DFT results

compound & symmetry & case & functional & remark & result \\
\hline
monoclinic SrHfGeO$_{5}$ & C2/c, No. 15 & free holes & r²SCAN + spin-orbit coupling & - & Seebeck coefficient S at T = 600 K and doping concentration 1e+18 cm⁻³ 739 uV/K; Seebeck coefficient S at T = 600 K and doping concentration 1e+19 cm⁻³ 541 uV/K; Seebeck coefficient S at T = 600 K and doping concentration 1e+20 cm⁻³ 342 uV/K; Seebeck coefficient S at T = 600 K and doping concentration 1e+21 cm⁻³ 141 uV/K \\
monoclinic AgInTeS & Cc, No. 9 & conduction electrons & r²SCAN + spin-orbit coupling & The undoped crystal's own electrons and holes change the coefficient by 10 μV/K or more up to 10¹⁸ per cm³ at 900 K, and the second set's often at heavier doping and lower temperature too. Those values hang on the gap, and on giving electrons and holes the same relaxation time. r2SCAN usually makes a gap too narrow. HSE06 gives these bands a gap of 1.09 eV & Seebeck coefficient S at T = 600 K and doping concentration 1e+18 cm⁻³ -301 uV/K; Seebeck coefficient S at T = 600 K and doping concentration 1e+19 cm⁻³ -132 uV/K; Seebeck coefficient S at T = 600 K and doping concentration 1e+20 cm⁻³ -45 uV/K \\